First-principles data

Q: What does r²SCAN+rVV10 with HSE06 band edges give for InSiSe₃ (P-31m, no. 162)?
A: The p-type Fermi-level pinning energy relative to the valence band maximum is 0.46 eV and the n-type Fermi-level limit below the conduction band edge is -0.62 eV.

Q: What does r²SCAN with HSE06 band edges give for Cu₂CdSnS₄ (Pmn2₁, no. 31)?
A: The p-type Fermi-level pinning energy relative to the valence band maximum is 0.21 eV and the n-type Fermi-level limit below the conduction band edge is 0.21 eV.

Q: What does r²SCAN with HSE06 band edges give for Dy₃CuGeSe₇ (P6₃, no. 173)?
A: The p-type Fermi-level pinning energy relative to the valence band maximum is 0.31 eV and the n-type Fermi-level limit below the conduction band edge is 0.65 eV.

Q: What does r²SCAN+rVV10 with HSE06 band edges give for Cd₂SeS (P-4m2, no. 115)?
A: The p-type Fermi-level pinning energy relative to the valence band maximum is -0.16 eV and the n-type Fermi-level limit below the conduction band edge is -0.92 eV.

Task: estimate the r²SCAN with HSE06 band edges result for Cu₃PS₄ (Pmn2₁, no. 31).
Answer: p-type Fermi-level pinning energy relative to the valence band maximum -1.15 eV and n-type Fermi-level limit below the conduction band edge 1.10 eV

Q: What does r²SCAN+rVV10 with HSE06 band edges give for Zr2SeS3 (C2/m)?
A: The p-type Fermi-level pinning energy relative to the valence band maximum is 0.68 eV and the n-type Fermi-level limit below the conduction band edge is -0.79 eV.

Q: What does r²SCAN with HSE06 band edges give for antipolar orthorhombic ZrO₂?
A: The p-type Fermi-level pinning energy relative to the valence band maximum is 1.16 eV.

Q: What does r²SCAN with HSE06 band edges give for defect chalcopyrite ZnGa₂Se₄?
A: The p-type Fermi-level pinning energy relative to the valence band maximum is 0.69 eV and the n-type Fermi-level limit below the conduction band edge is 0.47 eV.

Task: estimate the r²SCAN with HSE06 band edges result for Ba₃Lu₄O₉ (R3, no. 146).
Answer: p-type Fermi-level pinning energy relative to the valence band maximum 0.72 eV

Q: What does r²SCAN with HSE06 band edges give for BaTiO₃ (C222₁, no. 20) (remark: only lower bounds)?
A: The p-type Fermi-level pinning energy relative to the valence band maximum is 1.34 eV and the n-type Fermi-level limit below the conduction band edge is -0.60 eV.

Task: estimate the r²SCAN with HSE06 band edges result for AgGeSbO₅ (C2/c, no. 15) (remark: only lower bounds).
Answer: p-type Fermi-level pinning energy relative to the valence band maximum 0.46 eV and n-type Fermi-level limit below the conduction band edge 0.12 eV

Q: What does r²SCAN with HSE06 band edges give for Sr2Zn2As3 (C2/m)?
A: The p-type Fermi-level pinning energy relative to the valence band maximum is -0.65 eV and the n-type Fermi-level limit below the conduction band edge is 0.08 eV.